Computed values

## Zr2LiS4 (311) in Fd-3m
r2SCAN+rVV10 results
surface energy: 0.8 J/m²

## K4SnO4 in P-1, (01-1) surface
DFT (r2SCAN) results
surface energy: 0.4 J/m²

## Pd6Ba9O2 (02-21) in R-3
DFT (r2SCAN) results
surface energy: 0.5 J/m²

## NiV (110) in P4/mmm, 8.8 Å thick film
hybrid DFT (HSE06) results
remark: doubtful: it includes the strain energy of another functional's geometry
surface energy: 2.9 J/m²

## Sc2O (110) in I41/amd, 10.8 Å thick film
hybrid DFT (HSE06) results
remark: doubtful: it includes the strain energy of another functional's geometry
surface energy: 1.7 J/m²

## PtIr7 (211) in Fm-3m
DFT (r2SCAN) results
surface energy: 2.8 J/m²

## Hf2Ge (10-10) in P-62m
DFT (r2SCAN) results
surface energy: 2.1 J/m²

## IrLa3 (010) in Pnma
DFT (r2SCAN) results
surface energy: 0.8 J/m²

## Cr2GaNaO8 (001) in C2/m, outermost layer half a layer of Na, subsurface O
DFT (r2SCAN) results
surface energy: 0.3 J/m²

## Ga5YLa4 (101) in P4/mmm, 7.2 Å thick film
hybrid DFT (HSE06) results
remark: doubtful: it includes the strain energy of another functional's geometry
surface energy: 1.1 J/m²

## TaCrSe5 (100) in P21/m
r2SCAN+rVV10 results
surface energy: 0.2 J/m²

## C14 Laves phase Fe2Ti (10-11) in P63/mmc, outermost layer half a layer of Fe, subsurface TiFe
DFT (r2SCAN) results
surface energy: 2.7 J/m²

## CeSrKSbO6 (210) in F-43m
DFT (r2SCAN) results
remark: may be polar
surface energy: 1.2 J/m²

## CsPb26Se26F in Fm-3m, (100) surface
DFT (r2SCAN) results
surface energy: 0.2 J/m²